First-principles data

formula  space group  theory  result
YCuSnSe3  P21/m  r2SCAN  enthalpy of formation -1.09 eV per atom
Li2PbCuF8  Cmmm  r2SCAN  Cu–F nearest-neighbor distance 1.86 Å; Li–F nearest-neighbor distance 1.98 Å; Pb–F nearest-neighbor distance 2.03 Å